crystal; space group; system; measured; method; result
Sn3GeTe4; P2/c, no. 13; -3% axial strain in the [001] direction; -; r2SCAN meta-GGA; "optical reflectance for 589 nm light 72.77 %; refractive index at 589 nm 3.280; extinction coefficient at 589 nm 5.464; refractive index at 193 nm 1.359; extinction coefficient at 193 nm 1.784"
SnGe5Se5Te; P2/m, no. 10; at 3 gigapascals; -; r2SCAN meta-GGA; "optical reflectance for 589 nm light 74.92 %; refractive index at 589 nm 4.350; extinction coefficient at 589 nm 6.384; refractive index at 193 nm 1.045; extinction coefficient at 193 nm 1.379"
TiHf3Se8; R-3m, no. 166; -; -; DFT-LDA; "optical reflectance for 589 nm light 38.73 %; refractive index at 589 nm 2.465; extinction coefficient at 589 nm 2.022; refractive index at 193 nm 1.883; extinction coefficient at 193 nm 1.904"
Pb2H3I; P-3m1, no. 164; -; -; revTPSS; "optical reflectance for 589 nm light 39.45 %; refractive index at 589 nm 4.292; extinction coefficient at 589 nm 0.590; refractive index at 193 nm 1.095; extinction coefficient at 193 nm 1.947"
Hf4P5; I4/m; -; -; DFT (PBEsol); "optical reflectance for 589 nm light 40.91 %; refractive index at 589 nm 3.373; extinction coefficient at 589 nm 1.926; refractive index at 193 nm 1.686; extinction coefficient at 193 nm 2.272"
In4Pd6AgAu; P3m1, no. 156; -; -; mBEEF; "optical reflectance for 589 nm light 61.53 %; refractive index at 589 nm 1.646; extinction coefficient at 589 nm 3.181; refractive index at 193 nm 1.478; extinction coefficient at 193 nm 1.659"
Nb; Im-3m; +1.6% biaxial strain in the (110) plane; unstrained Nb (Im-3m): refractive index 2.89 (at 506 nm); AM05; "optical reflectance for 589 nm light 56.31 %; refractive index at 589 nm 3.253; extinction coefficient at 589 nm 3.420; refractive index at 193 nm 0.711; extinction coefficient at 193 nm 2.722"
Al8Ni2PtIrW4; Fmm2, no. 42; -; -; r2SCAN meta-GGA; "optical reflectance for 589 nm light 55.49 %; refractive index at 589 nm 3.049; refractive index at 193 nm 1.969; extinction coefficient at 193 nm 2.142"